Calculated properties

Compound  Space group  Functional  Result
orthorhombic CsMnTe3Y  Cmcm, no. 63  r²SCAN+rVV10  Mn-projected spin moment magnitude from a calculation with spin-orbit coupling 4.26 μ_B
Co4RhIr  Immm  r²SCAN  ⟨q_Bader⟩(Co) 0.29 e; ⟨q_Bader⟩(Rh) -0.40 e; ⟨q_Bader⟩(Ir) -0.74 e
rhombohedral CdGaPS  R3m, no. 160  r²SCAN  ⟨q_Bader⟩(Cd) 0.82 e; ⟨q_Bader⟩(Ga) 1.01 e; ⟨q_Bader⟩(P) -0.89 e; ⟨q_Bader⟩(S) -0.95 e
monoclinic La3Pd3Si  C2/m, no. 12  r²SCAN  PDOS(EF) of lanthanum 5d orbitals per eV per atom of La 0.92; PDOS(EF) of lanthanum 4f orbitals per eV per atom of La 0.086; PDOS(EF) of palladium 4d orbitals per eV per atom of Pd 0.14; PDOS(EF) of silicon 3p orbitals per eV per atom of Si 0.43